Simulation summary

With DFT (r2SCAN), we obtain for FrLuS2 (francium lutetium sulfide) [P6_3/mmc] a me* of 0.44 m0.